rhombohedral niobium disulfide (R-3m, no. 166) by rev-vdW-DF2 → conventional cell volume (hexagonal axes, Z = 3) 178.3 Å³, volume per atom 19.81 Å³